Computed values

When cubic CaSiO3 perovskite (Pm-3m) is calculated with r2SCAN50, the calculated Eg^dir is 11.39 eV.
When Ni₂Cu₃Ga₈ (Cmmm) is calculated with r²SCAN, the shear modulus G is 40 GPa and the elastic modulus is 108 GPa.
We ran r2SCAN+rVV10 on Cs₂RbK₃Br₆ (C2/m) and found that its E_hull is 25 meV atom⁻¹, its atomization energy per atom is 3.15 eV per atom and its density is 3.31 g/cm3.
We ran r2SCAN+rVV10 on BiMgInCl6 (P-31c) and found that its bulk modulus B is 20 GPa.
When electron carriers in ordered BaSe₀.₂S₀.₈ (Immm) is calculated with r2SCAN with spin–orbit coupling, the (S²σ/τ)_max at T = 300 K is 9.8 ×10¹⁰ W/(m K² s), the (S²σ/τ)_max at T = 600 K is 29 ×10¹⁰ W/(m K² s) and the (S²σ/τ)_max at T = 900 K is 52 ×10¹⁰ W/(m K² s).
We ran r²SCAN on Ag₃Fe(CN)₆ (P3̄1m) and found that its 11 component of the elastic stiffness tensor in Voigt notation is 23.9 GPa, its 12 component of the elastic stiffness tensor in Voigt notation is 10.5 GPa, its 13 component of the elastic stiffness tensor in Voigt notation is 41.2 GPa, its 33 component of the elastic stiffness tensor in Voigt notation is 131 GPa, its 44 component of the elastic stiffness tensor in Voigt notation is 23.5 GPa and its 15 component of the elastic stiffness tensor in Voigt notation is -10.0 GPa.
We ran PBEsol on Zr₂TiO (C2/c) and found that its bulk modulus B is 144 GPa.
When Mg₃Pd₄Ga₂ (P3̄m1) is calculated with r²SCAN, the Bader partial charge averaged over Mg sites is 1.57 e, the Bader partial charge averaged over Pd sites is -1.23 e and the Bader partial charge averaged over Ga sites is 0.11 e.